Simulation summary

## monoclinic ordered Sr0.75Ca1.25As (C2)
PBEsol results
volume of the conventional unit cell: 680.4 Å³
number of atoms in the cell: 24

## orthorhombic Rh5 Sn3 (Cmmm)
HSE06 results
volume of the conventional unit cell: 252.3 Å³
number of atoms in the cell: 16

## BiAlO3 (P63/mmc)
PET-OMat-S (machine-learned potential) results
volume of the conventional unit cell: 131.5 Å³
number of formula units Z: 2

## monoclinic Ge1 Ni1 O6 Pt1 (Cm)
rVV10 results
volume of the conventional unit cell (Z = 2): 203.1 Å³
volume per atom: 11.29 Å³

## orthorhombic B2 Li4 O5 (Pca2_1)
r2SCAN+rVV10 results
volume of the conventional unit cell: 464.6 Å³
number of atoms in the cell: 44
volume per atom: 10.56 Å³

## tetragonal O3 Sr1 (P-42_1m)
PBEsol results
volume of the conventional unit cell (8 atoms): 97.92 Å³
volume per atom: 12.24 Å³

## AgCuF6 (P312)
HISS results
volume of the conventional unit cell: 93.84 Å³
number of formula units Z: 1

## rock-salt SrSe
r2SCAN results
volume of the conventional unit cell (8 atoms): 247.6 Å³